DFT results

crystal, symmetry, case, method, calculated band gap [eV]
Ni5ScAs, "P4/mmm, #123", -, DFT-HSE06, 0.00
SnZn2Ir4Fe, "P4/mmm, #123", -, DFT-r2SCAN, 0.00
Ta4Ti2ZrHfGe4, "Amm2, #38", -, DFT-HSE06, 0.00
Y2TiIn2, Immm, -, DFT-r2SCAN, 0.00
TaMoW2Co8, P3m1, -, DFT-HSE06, 0.00
La2CoIn, P4/mmm, -, DFT-r2SCAN, 0.00
Ga2BaB2O7, "Cmcm, #63", biaxially strained by -4.5% in the (001) plane, RS-DDH, 7.26
MoW2Te2Se2S2, "P3m1, #156", -, DFT-HSE06, 0.13